First-principles data

Crystal; Symmetry; Theory; Result
Ge₂MoSi₂W; P4mm, tetragonal; DFT (PBEsol); "cell volume V (6 atoms) 84.47 Å³; volume per atom 14.08 Å³"
KNO₂; Imm2, orthorhombic; r2SCAN meta-GGA; cell volume V (Z = 2) 146.6 Å³
MgS₃Si; R3̄, rhombohedral; PBEsol+D3(BJ); "cell volume V (hexagonal axes) 511.5 Å³; number of atoms in the cell 30; volume per atom 17.05 Å³"
Co₂GeNi₂Si₇; Fmm2, orthorhombic; DFT (PBE); "cell volume V 640.2 Å³; number of formula units Z 4"
GaO₃Si; P2₁, monoclinic; r2SCAN meta-GGA; "cell volume V (20 atoms) 296.6 Å³; volume per atom 14.83 Å³"
As₂O₇W; C2, monoclinic; r2SCAN+U; "cell volume V 585.2 Å³; number of formula units Z 4"
HfNTi₃; C2/m, monoclinic; r2SCAN meta-GGA; "cell volume V 315.2 Å³; number of atoms in the cell 20"
Se₃TeW₂; P6̄m2, hexagonal; HSE06+D3; "cell volume V 238.8 Å³; number of formula units Z 2"
N₆Ta₅V; P6̄2m, hexagonal; DFT (PBEsol); "cell volume V 131.3 Å³; number of formula units Z 1"
Mg6O4SeS; P-3m1; SevenNet-0 (machine-learned potential); "cell volume V 151.5 Å³; number of atoms in the cell 12; volume per atom 12.62 Å³"
Cr₂Mo₄Nb₈O₇; P4/mmm, tetragonal; r2SCAN meta-GGA; "cell volume V 275.1 Å³; number of atoms in the cell 21"
InMo₂N₅Th; P3, trigonal; r2SCAN meta-GGA; "cell volume V 712.3 Å³; number of formula units Z 6"